Simulation summary

| Crystal | Space group | System | Functional | Remark | Result |
|---|---|---|---|---|---|
| tetragonal ZrAuGe2 | P4/nmm | - | r2SCAN | - | mass per unit volume 9.92 g/cc |
| cubic IrRhCuSi | F-43m | neutral Cu_Rh, vs. pure elements, 32 atoms/cell | r2SCAN | - | formation energy 0.90 eV |
| Ag18RuN6Se5O18 | P3 | - | r2SCAN | - | max. atomic moment 0.76 μ_B; μ0M 0.00 T; energy gain of the FM state over the most stable alternative spin configuration -2 meV per magnetic atom |
| monoclinic C2H2BrN3Zn | P2_1/c | p-type conduction | HSE06 + SOC | The holes are so heavy that they may hop rather than move in bands, which the calculation assumes | thermopower at 300 K for a doping level of 1e+18 cm⁻³ 759 uV/K; thermopower at 300 K for a doping level of 1e+19 cm⁻³ 560 uV/K; thermopower at 300 K for a doping level of 1e+20 cm⁻³ 362 uV/K; thermopower at 300 K for a doping level of 1e+21 cm⁻³ 163 uV/K |
| monoclinic Cu7Mn11O24 | C2/m | - | HSE06 | - | theoretical bandgap energy 0.38 eV |
| monoclinic SrAg(CO3)2 | C2/c | - | r2SCAN | - | mass per unit volume 3.86 g/cc |
| amorphous La2Si2O7 | - | Fe on Si's site | HSE06 | this method failed its lab check; a learned potential made the glass | standard deviation of the (0/-1) trap level above EV among sites 0.42 eV; standard deviation of the (-1/-2) trap level above EV among sites 0.23 eV; standard deviation of the (-2/-3) trap level above EV among sites 0.47 eV |
| MgB4 | Pnma | Cu substituting for B (6-fold site), 1 in 32 | AM05 | doubtful: it includes the strain energy of another functional's geometry | substitution energy 2.86 eV |
| trigonal AlB2P3 | P3m1 | - | HSE06 | - | lowest optical phonon frequency at Γ (imaginary shown as negative) 121.7 cm-1 |
| P63/mmc LiNbO2(0001) on P-3m1 MgBe2N2(0001) | - | - | r2SCAN+rVV10 with HSE06 band edges | - | hole barrier from LiNbO2 into MgBe2N2 0.662 eV; electron barrier from MgBe2N2 into LiNbO2 -2.41 eV |
| cinnabar (HgS) | - | P_S, in the growth regime where the defect forms most readily | r2SCAN+rVV10 with HSE06 band edges | - | defect formation energy E^f for a mid-gap Fermi level 0.87 eV |
| Al | Fm-3m | - | r2SCAN+rVV10 | doubtful: the k-mesh, or the interpolation on it, may be too coarse | density of states within about 0.4 eV of the Fermi energy 0.378 states/eV per atom |
| trigonal Hg3ZrSe2Br6 | P-3m1 | - | r2SCAN+rVV10 | - | avg. Bader vol. (Hg) 24.5 Å³; avg. Bader vol. (Zr) 12.7 Å³; avg. Bader vol. (Se) 31.4 Å³; avg. Bader vol. (Br) 37.5 Å³ |
| rhombohedral AgCSO3F3 | R-3 | - | r2SCAN+rVV10 | - | band gap pressure coefficient 50.8 meV/GPa; theoretical change in band gap per unit volumetric strain -0.83 eV; theoretical rate of change of the minimum vertical gap with the natural logarithm of volume -0.89 eV; bulk modulus B 16.4 GPa |
| orthorhombic GaAl4P5 | Imm2 | Cr_Ga | r2SCAN with HSE06 band edges | - | trap level Et − Ev (1+/0) 0.85 eV; trap depth Ec − Et (1+/0) 1.42 eV; trap level Et − Ev (0/1-) 1.58 eV; trap depth Ec − Et (0/1-) 0.70 eV |
| monoclinic C8H4Cl2CuN2S4 | C2/m | - | r2SCAN+rVV10 | - | number of 3d electrons per copper atom in filled states 9.3; centroid of the occupied Cu 3d PDOS (EF = 0) -3.32 eV; number of 2p electrons per carbon atom in filled states 2.4; centroid of the occupied C 2p PDOS (EF = 0) -6.27 eV; number of 2p electrons per nitrogen atom in filled states 3.1; centroid of the occupied N 2p PDOS (EF = 0) -6.35 eV |